| formula | space group | functional | result |
|---|---|---|---|
| tetragonal CuZrGe | I4/mmm | r²SCAN | lattice constant a 3.804 Å; lattice constant c 13.55 Å; density 7.701 g/cm³; mean distance to the nearest neighbour 2.621 Å |
| tetragonal Sn₄Se₅ | I4/m | r²SCAN | lattice constant a 9.205 Å; lattice constant c 5.852 Å; density 5.824 g/cm³; mean distance to the nearest neighbour 2.807 Å; shortest distance from Sn to its first shell of neighbours 2.803 Å; longest distance from Sn to its first shell of neighbours 3.000 Å |